First-principles data

Crystal	Symmetry	Theory	d_min(H–first shell) [Å]	First-shell H bond distance (max.) [Å]
monoclinic C3H9ClSn	P2_1/m	HSE06+D3	1.088	1.089